Calculated properties

According to r2SCAN, monoclinic GeO5Sc2 in C2/c, monoclinic has a mn* at 40° to the bc-plane normal of 0.82 m₀, an electron effective mass along [010] of 1.8 m₀ and an electron mass 40° off the c-axis of 1.9 m₀.